First-principles data

| Crystal | Space group | Case | Functional | Remark | Result |
|---|---|---|---|---|---|
| BaIn2Se4 | Fddd | In on Se's site, site 32h at 0.02 0.09 0.75, in the growth that favours it most | r²SCAN+rVV10 with HSE06 band edges | further charges may be stable | defect formation energy ΔH_D,q (q = +2, E_F = E_V) -0.70 eV; defect formation energy ΔH_D,q (q = -1, E_F = E_V) 4.26 eV; defect formation energy ΔH_D,q (q = -3, E_F = E_V) 9.57 eV |
| hexagonal Er3CuSnS7 | P63 | H interstitial (H_i), in the growth that favours it most | r²SCAN with HSE06 band edges | - | defect formation energy ΔH_D,q (q = +1, E_F = E_V) 0.24 eV; defect formation energy ΔH_D,q (q = -1, E_F = E_V) 3.92 eV |
| tetragonal ordered In0.5Al0.5Sb | P-4m2 | native Sb interstitial (Sb_i), in the growth that favours it most | r²SCAN+rVV10 with HSE06 band edges | further charges may be stable | defect formation energy ΔH_D,q (q = +3, E_F = E_V) 2.42 eV; defect formation energy ΔH_D,q (q = +2, E_F = E_V) 2.52 eV; defect formation energy ΔH_D,q (q = +1, E_F = E_V) 2.44 eV; defect formation energy ΔH_D,q (q = 0, E_F = E_V) 2.91 eV; defect formation energy ΔH_D,q (q = -1, E_F = E_V) 3.58 eV; defect formation energy ΔH_D,q (q = -2, E_F = E_V) 5.79 eV |
| monoclinic Cu2CdSnTe3S | Cm | vacancy on the S sublattice (VS), in the growth that favours it most | r²SCAN+rVV10 with HSE06 band edges | further charges may be stable | defect formation energy ΔH_D,q (q = 0, E_F = E_V) 1.39 eV |
| K3B6O10Br | R3m | Be on B's site, site 9b at 0.25 0.75 0.34, in the growth that favours it most | r²SCAN with HSE06 band edges | further charges may be stable | defect formation energy ΔH_D,q (q = 0, E_F = E_V) 0.83 eV; defect formation energy ΔH_D,q (q = -1, E_F = E_V) 2.82 eV |
| tetragonal ordered ZnSe0.5S0.5 | P-4m2 | H interstitial (H_i), in the growth that favours it most | r²SCAN with HSE06 band edges | - | defect formation energy ΔH_D,q (q = +1, E_F = E_V) 0.50 eV; defect formation energy ΔH_D,q (q = -1, E_F = E_V) 4.10 eV |
| monoclinic Ca9CdO10 | C2/m | Li incorporated on the Cd sublattice (LiCd), in the growth that favours it most | r²SCAN with HSE06 band edges | further charges may be stable | defect formation energy ΔH_D,q (q = +1, E_F = E_V) 2.28 eV; defect formation energy ΔH_D,q (q = 0, E_F = E_V) 1.65 eV; defect formation energy ΔH_D,q (q = -1, E_F = E_V) 2.56 eV |
| orthorhombic Li2MgBr4 | Cmmm | vacancy on the Br sublattice (VBr), site 4g at 0.26 0 0, in the growth that favours it most | r²SCAN with HSE06 band edges | - | defect formation energy ΔH_D,q (q = +1, E_F = E_V) -2.89 eV; defect formation energy ΔH_D,q (q = 0, E_F = E_V) 1.59 eV; defect formation energy ΔH_D,q (q = -1, E_F = E_V) 6.17 eV; defect formation energy ΔH_D,q (q = -2, E_F = E_V) 12.37 eV; defect formation energy ΔH_D,q (q = -3, E_F = E_V) 18.53 eV |
| monoclinic La2SiO5 | P21/c | Cl incorporated on the O sublattice (ClO), site 4e at 0.11 0.13 0.95, in the growth that favours it most | r²SCAN with HSE06 band edges | - | defect formation energy ΔH_D,q (q = +1, E_F = E_V) -2.07 eV |
| orthorhombic BaCu6Ge2S8 | Pbcm | vacancy on the Ge sublattice (VGe), site 4c at 0.01 0.25 0, in the growth that favours it most | r²SCAN with HSE06 band edges | - | defect formation energy ΔH_D,q (q = -3, E_F = E_V) 5.90 eV; defect formation energy ΔH_D,q (q = -4, E_F = E_V) 7.93 eV |
| orthorhombic ordered Sn0.25Ge0.75O2 | Immm | Sb incorporated on the Ge sublattice (SbGe), site 4f at 0.25 0.5 0, in the growth that favours it most | r²SCAN with HSE06 band edges | further charges may be stable | defect formation energy ΔH_D,q (q = +1, E_F = E_V) -2.46 eV; defect formation energy ΔH_D,q (q = 0, E_F = E_V) 0.80 eV |
| orthorhombic Y2Se3 | Fddd | Mg incorporated on the Y sublattice (MgY), site 16g at 0.12 0.12 0.04, in the growth that favours it most | r²SCAN+rVV10 with HSE06 band edges | further charges may be stable | defect formation energy ΔH_D,q (q = +1, E_F = E_V) 1.48 eV; defect formation energy ΔH_D,q (q = 0, E_F = E_V) 1.26 eV; defect formation energy ΔH_D,q (q = -1, E_F = E_V) 1.64 eV |
| shandite Co3InSnS2 | - | Se incorporated on the S sublattice (SeS), in the growth that favours it most | r²SCAN with HSE06 band edges | - | defect formation energy ΔH_D,q (q = 0, E_F = E_V) 0.39 eV |
| orthorhombic Sr2GeSe4 | Ama2 | Se-on-Ge antisite (SeGe), in the growth that favours it most | r²SCAN+rVV10 with HSE06 band edges | - | defect formation energy ΔH_D,q (q = +2, E_F = E_V) 0.13 eV; defect formation energy ΔH_D,q (q = +1, E_F = E_V) 0.96 eV; defect formation energy ΔH_D,q (q = 0, E_F = E_V) 1.87 eV; defect formation energy ΔH_D,q (q = -1, E_F = E_V) 3.69 eV; defect formation energy ΔH_D,q (q = -2, E_F = E_V) 5.55 eV |
| Bi2WO4(TeO3)2 | C2/c | F on O's site, site 8f at 0.22 -0.0 0.45, in the growth that favours it most | r²SCAN+rVV10 with HSE06 band edges | - | defect formation energy ΔH_D,q (q = +1, E_F = E_V) -1.74 eV; defect formation energy ΔH_D,q (q = 0, E_F = E_V) 1.33 eV; defect formation energy ΔH_D,q (q = -1, E_F = E_V) 3.72 eV |
| CuScHfSe4 | Imma | Mg on Cu's site, in the growth that favours it most | r²SCAN with HSE06 band edges | further charges may be stable | defect formation energy ΔH_D,q (q = +1, E_F = E_V) -0.04 eV; defect formation energy ΔH_D,q (q = 0, E_F = E_V) 0.54 eV |